Fm-3m KBr(100) on I4/mmm Ca4Bi2O(001) / r2SCAN+rVV10 / work of separation (WoS): 0.609 J m-2 / d_min (film–substrate): 3.04 angstrom / dipole potential step across the interface: -1.45 eV